Simulation summary

YAlO3 (R-3c, rhombohedral) by DFT-LDA -> unit cell volume (hexagonal axes, 30 atoms) 291.7 Å³, volume per atom 9.723 Å³
Ta3W (Immm, orthorhombic) by r2SCAN meta-GGA -> unit-cell volume (Z = 2) 139.5 Å³
In4GaSb3Te3 (Pmm2, orthorhombic) by r2SCAN meta-GGA -> unit cell volume (11 atoms) 386.3 Å³, volume per atom 35.12 Å³
GeSi5 (P3m1) by r2SCAN meta-GGA -> volume of the conventional unit cell (Z = 1) 123.2 Å³, volume per atom 20.54 Å³
MgCd2ZnS4 (P-42m) by PET-MAD-S 1.6 (machine-learned potential) -> unit-cell volume 184.8 Å³, number of formula units Z 1
YCuZnAl2 (I4mm, tetragonal) by PET-OMat-S (machine-learned potential) -> unit cell volume 179.7 Å³, number of formula units Z 2, volume per atom 17.97 Å³
YZr4N4 (I4/m, tetragonal) by r2SCAN meta-GGA -> volume of the unit cell (Z = 2) 252.2 Å³
Cd5S3Se2 (I-4m2, tetragonal) by PET-OMat-S (machine-learned potential) -> unit cell volume (20 atoms) 551.9 Å³, volume per atom 27.60 Å³
WPd5Pt3 (Imm2, orthorhombic) by r2SCAN meta-GGA -> cell volume (18 atoms) 271.1 Å³, volume per atom 15.06 Å³
Bi3Sb5O12 (I-43m) by r2SCAN+rVV10 -> unit-cell volume (80 atoms) 1318 Å³
TaSiC2 (P6_3mc, hexagonal) by DFT (PBE) -> unit cell volume 99.41 Å³, number of formula units Z 2
MgTiIrGa (F-43m, cubic) by PET-OMAD-S (machine-learned potential) -> volume of the unit cell (16 atoms) 237.2 Å³
GaAl3P2As2 (Cmm2, orthorhombic) by PET-MAD-S 1.6 (machine-learned potential) -> conventional cell volume 346.5 Å³, number of atoms in the cell 16
Co2FeAl3O8 (R-3m, rhombohedral) by PBE+U -> cell volume V (hexagonal axes) 423.4 Å³, number of atoms in the cell 42
Ba4Nb4O11 (P4/mmm, tetragonal) by r2SCAN meta-GGA -> cell volume 275.5 Å³, number of atoms in the cell 19
SnSi3Ge2C2 (Cm, monoclinic) by GFN1-xTB (tight binding) -> unit cell volume (16 atoms) 272.6 Å³
AlB2-type YB2 (P6/mmm) by r2SCAN meta-GGA -> unit cell volume 36.42 Å³, number of atoms in the cell 3
Sr2Pd2Bi3 (Cmcm, orthorhombic) by r2SCAN+rVV10 -> volume of the unit cell 769.2 Å³, number of atoms in the cell 28, volume per atom 27.47 Å³
HgCrO4 (Cmcm) by r2SCAN meta-GGA -> unit cell volume 360.0 Å³, number of formula units Z 4
SrLaSb (I4/mmm, tetragonal) by r2SCAN meta-GGA -> unit cell volume (Z = 4) 423.1 Å³
Ta4V4GaGe3 (P2/m) by DFT (PBEsol) -> cell volume (Z = 1) 177.1 Å³
blue gold (AuIn2) by r2SCAN meta-GGA -> cell volume V (12 atoms) 284.2 Å³, volume per atom 23.68 Å³
CdHg3SeTe3 (R3m) by r2SCAN meta-GGA -> unit cell volume (hexagonal axes) 813.1 Å³, number of formula units Z 3
YTi2VGe (P4/nmm) by DFT (PBE) -> unit cell volume 189.3 Å³, number of atoms in the cell 10